Simulation summary

| Crystal | Space group | Functional | Result |
|---|---|---|---|
| PbSnSTe | R3m | DFT (PBEsol) | cell volume V (hexagonal axes, Z = 3) 338.4 Å³ |
| Ga$_4$AlP$_5$ | R3m, rhombohedral | MACE-MPA-0 (machine-learned potential) | cell volume V (hexagonal axes) 625.9 Å³; number of formula units Z 3 |
| Mg2Si3O8 | C2/m | r2SCAN meta-GGA | cell volume V 234.6 Å³; number of formula units Z 2 |
| KUF$_6$ | R$\bar{3}$, rhombohedral | DFT (PBEsol) | cell volume V (hexagonal axes, Z = 3) 403.7 Å³ |
| ordered MoS$_{0.5}$Se$_{1.5}$ | P2/m, monoclinic | r2SCAN+D3(BJ) | cell volume V (12 atoms) 237.9 Å³ |
| Ni$_3$B (trinickel boride) | R$\bar{3}$c, rhombohedral | DFT (PBEsol) | cell volume V (hexagonal axes) 233.3 Å³; number of atoms in the cell 24 |
| yavapaiite-type BaSn(PO$_4$)$_2$ | - | HSE06 hybrid DFT | cell volume V (Z = 2) 345.1 Å³ |
| V$_2$MnBC$_2$ | Cmcm, orthorhombic | DFT (PBE) | cell volume V 209.3 Å³; number of atoms in the cell 24 |